| Crystal | Space group | Method | Result |
|---|---|---|---|
| Tl$_6$SeI$_4$ | P4/mnc, #128 | PBE+D3 | unit-cell volume (Z = 2) 815.8 Å³ |
| KNa$_2$PO$_3$S | Cm, #8 | r²SCAN | unit-cell volume 262.4 Å³; number of formula units Z 2 |
| Mg$_{14}$ZnSb | P$\bar{6}$m2, #187 | r²SCAN | unit-cell volume (16 atoms) 348.7 Å³ |
| CsKMnF$_4$ | I4mm, #107 | PBEsol+U | unit-cell volume 251.3 Å³; number of formula units Z 2 |
| SrPd2As2 | I4/mmm | GGA-PBEsol | unit-cell volume (Z = 2) 195.1 Å³ |
| PtS$_2$ | P$\bar{3}$m1, #164 | PBE+D3(BJ) | unit-cell volume 51.63 Å³; number of atoms in the cell 3 |
| NbCu3Po4 | P-43m | r2SCAN+rVV10 | unit-cell volume 219.7 Å³; number of formula units Z 1 |
| PbCd$_3$Se$_4$ | I$\bar{4}$2m, #121 | r²SCAN | unit-cell volume (16 atoms) 501.7 Å³ |